Calculated properties

| crystal | space group | theory | electron band mass [mₑ] |
|---|---|---|---|
| BaSr2Si3O9 | P-1 | r²SCAN | 0.46 |
| LaCu2InO4 | P-3m1 | r²SCAN | 0.48 |